Simulation summary

| Compound | Symmetry | Theory | Remark | Result |
|---|---|---|---|---|
| tetragonal Mo2AcSrO8 | I-4m2 | r²SCAN+U | - | total spin moment 0.00 μB/formula unit |
| orthorhombic CrSBr | Pmmn | PW91+U | - | net moment 3.0 μB/formula unit |
| Cs2BeO2 | P21/c | r²SCAN+rVV10 | - | magnetic moment 0.00 μB per formula unit |
| monoclinic Pt3Li4O8 | C2/m | DFT (r2SCAN) | - | net magnetic moment 0.00 μB per formula unit |
| monoclinic SnCu3O4 | P2_1/c | r²SCAN+rVV10 | the magnetic order is undecided | total magnetic moment 1.00 μB/formula unit |
| orthorhombic Pt3Pd2Fe4 | Fmm2 | r²SCAN+rVV10 | doubtful: the cells may differ in a second way, such as a distortion that only some of them made, so their differences needn't come from the stated change; another spin order may be lower | net magnetic moment 14.61 μB per formula unit |
| Nb2BS | P63/mmc | DFT-PBE | - | total spin moment 0.00 μB/formula unit |
| monoclinic Sn2VS4Se2 | C2/m | r²SCAN+rVV10 | another spin order may be lower | total magnetic moment 1.11 μB/formula unit |
| orthorhombic Sc2FeGe2 | Immm | HISS | another spin order may be lower | net magnetic moment 2.43 μB/formula unit |
| monoclinic ZrSrSi | P2_1/m | DFT (r2SCAN) | the magnetic order is undecided | magnetic moment 0.05 μB/formula unit |
| Fe5Ge2Si | Fmmm | DFT-PBEsol | not the ground state | net magnetic moment 0.00 μB per formula unit |
| tetragonal ScPa9 | P4/nmm | DFT-PBEsol | - | net magnetic moment 0.00 μB per formula unit |
| rhombohedral PtFe4 | R-3m | DFT (r2SCAN) | - | total magnetic moment per formula unit 12.2 μB |
| orthorhombic PdK2S | Cmcm | hybrid DFT (HSE06) | - | magnetic moment 0.00 μB per formula unit |
| Ba4CaGe | P4/mmm | DFT (r2SCAN) | - | net moment 0.00 μB/formula unit |
| RbGd2F7 | Fd-3m | DFT-PBE | - | total magnetization per formula unit 0.00 Bohr magnetons |